We ran r2SCAN, quasi-harmonic to first order on WC-type VN and found that its αV/3 at 300 K (r2SCAN) is 4.8 ppm/K, its r²SCAN mean coefficient of linear thermal expansion (CLTE) between 300 and 1000 K is 6.51 ppm/K, its r2SCAN-calculated mean Grüneisen constant at 300 K is 1.54 and its r2SCAN thermal pressure coefficient at 300 K is 4.95 MPa/K. Measurements on VN (Fm-3m) find a linear thermal expansion coefficient of 8.1 10⁻⁶/K (293 to 1373 K, porosity 4.5%). We ran r2SCAN, quasi-harmonic to first order on AlB2-type CrB2 (space group P6/mmm) and found that its αV/3 at 300 K (r2SCAN) is 6.7 ppm/K, its r²SCAN mean coefficient of linear thermal expansion (CLTE) between 300 and 1000 K is 8.9 ppm/K, its r2SCAN-calculated mean Grüneisen constant at 300 K is 1.30 and its r2SCAN thermal pressure coefficient at 300 K is 4.33 MPa/K. Measurements on it find a linear thermal expansion coefficient of 10.5 10⁻⁶/K (hexagonal).